Calculated properties

Mo<sub>13</sub>Cr<sub>3</sub> (Amm2)
functional: DFT-r2SCAN
average volume of molybdenum atoms by Bader partitioning: 15.8 Å3
average volume of chromium atoms by Bader partitioning: 12.2 Å3

ZrPd5Al4 (P4/mmm)
functional: DFT-r2SCAN
average volume of zirconium atoms by Bader partitioning: 15.3 Å3
average volume of palladium atoms by Bader partitioning: 21.6 Å3
average volume of aluminum atoms by Bader partitioning: 6.5 Å3

Ba<sub>6</sub>SbP<sub>2</sub>I<sub>3</sub> (C2/m)
functional: r2SCAN+rVV10
average volume of barium atoms by Bader partitioning: 30.6 Å3
average volume of antimony atoms by Bader partitioning: 57.6 Å3
average volume of phosphorus atoms by Bader partitioning: 45.2 Å3
average volume of iodine atoms by Bader partitioning: 56.1 Å3

Ga7S10 (R32)
functional: DFT-r2SCAN
average volume of gallium atoms by Bader partitioning: 12.7 Å3
average volume of sulfur atoms by Bader partitioning: 29.4 Å3